Task: estimate the GGA-PBEsol result for lithium chromium oxide (space group P2/c, No. 13).
Answer: cell volume (Z = 2) 67.73 Å³

Task: estimate the LDA result for GeCr2SiTe6 (space group R3, No. 146).
Answer: unit cell volume (hexagonal axes) 764.3 Å³ and number of formula units Z 3